Simulation summary

| Crystal | Symmetry | System | Functional | Mean density of states in a window of roughly ±0.2 eV centred on E_F [states/eV per atom] | E(ε) − E(0) [meV per atom] | Direction-averaged in-plane stress σ_ip (positive for tension) [GPa] |
|---|---|---|---|---|---|---|
| ScTa2Ga4 | I4/mmm | +1.5% biaxial strain in the (001) plane | GGA-PBEsol | 0.408 | 6.560 | 4.110 |